Compound	Space group	Theory	Remark	Magnetic moment per atom [μB per atom]
orthorhombic SrMnO$_2$Cl	Cmcm	r2SCAN+U	-	0.00
triclinic CdNi(TeO$_3$)$_2$	P1	r2SCAN+U	-	0.00
orthorhombic Nb$_3$Mn$_4$B$_7$	Cmcm	r2SCAN	-	0.49
rhombohedral ErCuO$_3$	R$\bar{3}$c	OFR2	not the ground state	0.60
tetragonal Mn$_2$IrS$_4$	P4$_1$22	r2SCAN	-	0.00
Y4Pd3Pb4	R3	r2SCAN	-	0.00
orthorhombic Mn$_3$Cu	Pmmn	r2SCAN	doubtful	0.76
monoclinic K$_2$Ni$_2$NpS$_4$	C2/m	r2SCAN	-	0.00